r²SCAN+D4 run on AgTlO2(11-20) [R-3m], 3.4 Å thick film finished: γ_surf = 0.66 J/m2